Formula & Space group & Functional & Result \\
\hline
Y$_{2}$Fe & C2/m, monoclinic & r²SCAN & 4d-projected local density of states at the Fermi level per eV per yttrium atom 0.67; 3d-projected local density of states at the Fermi level per eV per iron atom 0.48 \\
YIrZn & P-62m, hexagonal & r²SCAN & 4d-projected local density of states at the Fermi level per eV per yttrium atom 0.52; 5d-projected local density of states at the Fermi level per eV per iridium atom 0.32; 3d-projected local density of states at the Fermi level per eV per zinc atom 0.010 \\
Pt$_{2}$Cu$_{3}$Ga & Pmm2, orthorhombic & r²SCAN & 5d-projected local density of states at the Fermi level per eV per platinum atom 0.23; 3d-projected local density of states at the Fermi level per eV per copper atom 0.10; 4s-projected local density of states at the Fermi level per eV per gallium atom 0.054; 4p-projected local density of states at the Fermi level per eV per gallium atom 0.25 \\
NbCuSn & Pnma, orthorhombic & r²SCAN & 4d-projected local density of states at the Fermi level per eV per niobium atom 0.25; 3d-projected local density of states at the Fermi level per eV per copper atom 0.025; 5s-projected local density of states at the Fermi level per eV per tin atom 0.004; 5p-projected local density of states at the Fermi level per eV per tin atom 0.033 \\
SmIr$_{4}$B$_{4}$ & P4$_{2}$/n, tetragonal & r²SCAN & 5d-projected local density of states at the Fermi level per eV per samarium atom 0.28; 5d-projected local density of states at the Fermi level per eV per iridium atom 0.35; 2p-projected local density of states at the Fermi level per eV per boron atom 0.093 \\
YNi$_{2}$Te$_{3}$ & P2$_{1}$/m, monoclinic & r²SCAN & 4d-projected local density of states at the Fermi level per eV per yttrium atom 0.46; 3d-projected local density of states at the Fermi level per eV per nickel atom 1.05; 5s-projected local density of states at the Fermi level per eV per tellurium atom 0.017; 5p-projected local density of states at the Fermi level per eV per tellurium atom 0.60 \\
EuCuSb & P6$_{3}$/mmc, hexagonal & r²SCAN & 5d-projected local density of states at the Fermi level per eV per europium atom 0.33; 4f-projected local density of states at the Fermi level per eV per europium atom 0.28; 3d-projected local density of states at the Fermi level per eV per copper atom 0.027; 5s-projected local density of states at the Fermi level per eV per antimony atom 0.003; 5p-projected local density of states at the Fermi level per eV per antimony atom 0.080 \\
CePdGa$_{5}$ & P4/mmm, tetragonal & r²SCAN & 5d-projected local density of states at the Fermi level per eV per cerium atom 0.35; 4f-projected local density of states at the Fermi level per eV per cerium atom 1.60; 4d-projected local density of states at the Fermi level per eV per palladium atom 0.13; 4s-projected local density of states at the Fermi level per eV per gallium atom 0.057; 4p-projected local density of states at the Fermi level per eV per gallium atom 0.24 \\
LaPt$_{3}$Si$_{2}$ & C2/m, monoclinic & r²SCAN & 5d-projected local density of states at the Fermi level per eV per lanthanum atom 0.62; 4f-projected local density of states at the Fermi level per eV per lanthanum atom 0.072; 5d-projected local density of states at the Fermi level per eV per platinum atom 0.30; 3p-projected local density of states at the Fermi level per eV per silicon atom 0.35 \\
Sc2IrPtAl4 & Amm2 & r²SCAN & 3d-projected local density of states at the Fermi level per eV per scandium atom 0.86; 5d-projected local density of states at the Fermi level per eV per iridium atom 0.36; 5d-projected local density of states at the Fermi level per eV per platinum atom 0.17; 3p-projected local density of states at the Fermi level per eV per aluminum atom 0.35 \\
LaRh2Bi2 & P4/nmm & r²SCAN & 5d-projected local density of states at the Fermi level per eV per lanthanum atom 0.64; 4f-projected local density of states at the Fermi level per eV per lanthanum atom 0.12; 4d-projected local density of states at the Fermi level per eV per rhodium atom 0.60; 6s-projected local density of states at the Fermi level per eV per bismuth atom 0.045; 6p-projected local density of states at the Fermi level per eV per bismuth atom 0.34 \\
MgTiNiIr & F-43m, cubic & r²SCAN & 3d-projected local density of states at the Fermi level per eV per titanium atom 0.77; 3d-projected local density of states at the Fermi level per eV per nickel atom 0.93; 5d-projected local density of states at the Fermi level per eV per iridium atom 0.35 \\